First-principles data

AlH3 in Pnnm was studied in r2SCAN meta-GGA, where its constant-volume specific heat capacity at 298 K equals 1.31 J/(g K).

Within r2SCAN+rVV10, Cs₂AgAsI₆ in Fm3̄m, cubic is found to have an enthalpy of formation of -0.88 eV atom⁻¹.